Simulation summary

compound & space group & method & absorption cross section per particle volume (C_abs/V) for a small sphere immersed in water, 400 to 700 nm [μm²/μm³] & absorption cross section per particle volume (C_abs/V) for a small sphere immersed in water, 700 to 1350 nm [μm²/μm³] \\
\hline
Mg2CuGa3 & Pmm2 & r²SCAN & 10 & 3.3 \\